DFT results

According to r2SCAN+rVV10, non-crystalline Si32N38H30 (at.%, density 2.261 g/cm³) (remark: a learned potential made the glass) has a S_vib at T = 300 K of 1.144 k_B per atom and a ZPE of 152 meV/atom. At the r2SCAN+rVV10 level, non-crystalline Ge7Se93 (remark: a learned potential made the glass) shows a S_vib at T = 300 K of 5.28 k_B per atom and a ZPE of 25.1 meV/atom. According to r2SCAN+rVV10, non-crystalline (SnO2)0.66(ZnO)0.34 (remark: a learned potential made the glass) has a S_vib at T = 300 K of 2.48 k_B per atom and a ZPE of 65.8 meV/atom. According to r2SCAN+rVV10, non-crystalline (HfO2)0.58(MgO)0.42 (remark: a learned potential made the glass) has a S_vib at T = 300 K of 2.31 k_B per atom and a ZPE of 68.7 meV/atom.